First-principles data

Calculations on the In2Se3-oct/Bi2Te2S vdW heterojunction with r2SCAN+rVV10 yield a binding energy of 14.46 meV/Å² and a spacing of 3.469 Å.